First-principles data

1. CaLaPd5Ge2 (P4/mmm): r2SCAN mean atoms-in-molecules (AIM) basin volume for Ca 13.7 Å³, mean atoms-in-molecules (AIM) basin volume for La 18.6 Å³, mean atoms-in-molecules (AIM) basin volume for Pd 19.8 Å³, mean atoms-in-molecules (AIM) basin volume for Ge 18.4 Å³
2. Dy4B4O11F2 (C2/c): r2SCAN mean atoms-in-molecules (AIM) basin volume for Dy 12.8 Å³, mean atoms-in-molecules (AIM) basin volume for B 1.2 Å³, mean atoms-in-molecules (AIM) basin volume for O 11.6 Å³, mean atoms-in-molecules (AIM) basin volume for F 11.8 Å³
3. YLa2S3 (I4/mmm): r2SCAN mean atoms-in-molecules (AIM) basin volume for La 22.2 Å³, mean atoms-in-molecules (AIM) basin volume for Y 16.4 Å³, mean atoms-in-molecules (AIM) basin volume for S 27.9 Å³
4. Os3UK2O12 (C2): r2SCAN mean atoms-in-molecules (AIM) basin volume for K 23.5 Å³, mean atoms-in-molecules (AIM) basin volume for U 14.4 Å³, mean atoms-in-molecules (AIM) basin volume for Os 10.4 Å³, mean atoms-in-molecules (AIM) basin volume for O 14.9 Å³
5. RhNb2Te6 (C2/m): r2SCAN+rVV10 mean atoms-in-molecules (AIM) basin volume for Rh 17.3 Å³, mean atoms-in-molecules (AIM) basin volume for Nb 15.7 Å³, mean atoms-in-molecules (AIM) basin volume for Te 31.6 Å³
6. RbDy(SO4)2 (Pnna): r2SCAN mean atoms-in-molecules (AIM) basin volume for Rb 25.1 Å³, mean atoms-in-molecules (AIM) basin volume for Dy 13.1 Å³, mean atoms-in-molecules (AIM) basin volume for S 3.3 Å³, mean atoms-in-molecules (AIM) basin volume for O 14.7 Å³
7. MnCo3O8 (R-3m): r2SCAN+U+rVV10 mean atoms-in-molecules (AIM) basin volume for Co 6.7 Å³, mean atoms-in-molecules (AIM) basin volume for Mn 6.7 Å³, mean atoms-in-molecules (AIM) basin volume for O 11.7 Å³
8. V(OH)3 (P-1): r2SCAN+U mean atoms-in-molecules (AIM) basin volume for V 8.1 Å³, mean atoms-in-molecules (AIM) basin volume for O 13.7 Å³, mean atoms-in-molecules (AIM) basin volume for H 1.6 Å³
9. tau1-Al3Fe3Si2: r2SCAN mean atoms-in-molecules (AIM) basin volume for Fe 17.0 Å³, mean atoms-in-molecules (AIM) basin volume for Al 6.7 Å³, mean atoms-in-molecules (AIM) basin volume for Si 14.4 Å³
10. Mn5Ge3 (C2/c): r2SCAN mean atoms-in-molecules (AIM) basin volume for Mn 12.4 Å³, mean atoms-in-molecules (AIM) basin volume for Ge 19.3 Å³
11. InMnCuSe3 (Cm): r2SCAN+rVV10 mean atoms-in-molecules (AIM) basin volume for Cu 15.4 Å³, mean atoms-in-molecules (AIM) basin volume for Mn 15.3 Å³, mean atoms-in-molecules (AIM) basin volume for In 20.9 Å³, mean atoms-in-molecules (AIM) basin volume for Se 31.5 Å³
12. Au9Ag2Mn (P4/mmm): r2SCAN mean atoms-in-molecules (AIM) basin volume for Mn 11.1 Å³, mean atoms-in-molecules (AIM) basin volume for Ag 15.2 Å³, mean atoms-in-molecules (AIM) basin volume for Au 18.4 Å³
13. C5H8N4O3 (P21): r2SCAN+rVV10 mean atoms-in-molecules (AIM) basin volume for C 9.0 Å³, mean atoms-in-molecules (AIM) basin volume for H 4.0 Å³, mean atoms-in-molecules (AIM) basin volume for O 16.0 Å³, mean atoms-in-molecules (AIM) basin volume for N 13.2 Å³
14. Sn3TeSe2 (Immm): r2SCAN+rVV10 mean atoms-in-molecules (AIM) basin volume for Sn 24.4 Å³, mean atoms-in-molecules (AIM) basin volume for Te 36.1 Å³, mean atoms-in-molecules (AIM) basin volume for Se 30.7 Å³
15. TiRh2Ir (P4/mmm): r2SCAN mean atoms-in-molecules (AIM) basin volume for Ti 8.7 Å³, mean atoms-in-molecules (AIM) basin volume for Rh 15.1 Å³, mean atoms-in-molecules (AIM) basin volume for Ir 17.4 Å³
16. TiCaF5 (C2/c): r2SCAN+U mean atoms-in-molecules (AIM) basin volume for Ca 11.8 Å³, mean atoms-in-molecules (AIM) basin volume for Ti 8.3 Å³, mean atoms-in-molecules (AIM) basin volume for F 16.6 Å³